## 10^17 cm⁻³ P-doped ZnTe from growth at 700 °C and anion share 0.4
VASP (PBEsol) results
remark: in holes, at the solubility limit
log10 of the maximum achievable doping in cm⁻³: 19.78